Simulation summary

We ran r²SCAN on InCa (I4/mmm, tetragonal) and found that its elongation of the equilibrium crystal shape is 1, its Wulff shape flatness is 1.006, its fraction of the Wulff shape covered by the predominant {hkl} family is 52 %, its Wulff-shape surface energy Σγ_hkl A_hkl/ΣA_hkl is 0.70 J/m^2, its formation energy of a 5 nm nanoparticle is -0.428 eV atom⁻¹ and its particle sphericity from the Wulff construction is 0.94.
When Sc₆Sb₅Te (C2/m, monoclinic) is calculated with r²SCAN+rVV10, the elongation of the equilibrium crystal shape is 1, the Wulff shape flatness is 1.001, the Wulff-shape surface energy Σγ_hkl A_hkl/ΣA_hkl is 0.70 J/m^2, the formation energy of a 5 nm nanoparticle is -1.026 eV atom⁻¹ and the particle sphericity from the Wulff construction is 0.81.